DFT results

ZrTaN2 (space group P4/mmm) by r2SCAN meta-GGA -> conventional cell volume (Z = 1) 45.12 Å³
tetragonal Fe1 Ru4 Si3 (space group #141) by r2SCAN+rVV10 -> conventional cell volume 396.5 Å³, number of formula units Z 4
rhombohedral Co2 Ni2 Pt3 (space group #160) by DFT (PBEsol) -> conventional cell volume (hexagonal axes, Z = 3) 267.7 Å³
tetragonal Cs1 Sb4 Tl1 Zn4 (space group #79) by r2SCAN meta-GGA -> conventional cell volume 548.6 Å³, number of formula units Z 2
LuPtP (space group F-43m) by HSEsol -> conventional cell volume (Z = 4) 222.4 Å³
rhombohedral C2 Sb1 V1 (space group #160) by DFT-LDA -> conventional cell volume (hexagonal axes, Z = 3) 192.4 Å³
orthorhombic Hf1 O4 W1 (space group #47) by DFT (PBE) -> conventional cell volume (12 atoms) 146.3 Å³, volume per atom 12.19 Å³
tetragonal La2 Mg1 Zn3 (space group #123) by DFT (PBEsol) -> conventional cell volume 134.2 Å³, number of formula units Z 1
chalcopyrite BeGeAs₂ by HSE06 hybrid DFT -> conventional cell volume 315.5 Å³, number of formula units Z 4
monoclinic ordered Sr₀.₅Ca₀.₅Br₂ (space group #13) by optB88-vdW -> conventional cell volume 415.8 Å³, number of atoms in the cell 12
Ca2Ga4Se5S3 (space group P1) by r2SCAN meta-GGA -> conventional cell volume 339.8 Å³, number of atoms in the cell 14
trigonal magnesium orthogermanate (Mg₂GeO₄) (space group #164) by r2SCAN meta-GGA -> conventional cell volume 153.7 Å³, number of atoms in the cell 14, volume per atom 10.98 Å³
ZnInAlO4 (space group Imma) by PET-OMAD-S (machine-learned potential) -> conventional cell volume 310.4 Å³, number of formula units Z 4
orthorhombic Co1 Ni2 Si6 (space group #71) by r2SCAN+rVV10 -> conventional cell volume (Z = 2) 227.5 Å³
orthorhombic thorium oxyfluoride (ThOF₂) (space group #59) by SevenNet-0+D3(BJ) (machine-learned potential) -> conventional cell volume (Z = 2) 100.8 Å³
SrRu2Si2 (space group Fddd) by r2SCAN meta-GGA -> conventional cell volume (40 atoms) 772.8 Å³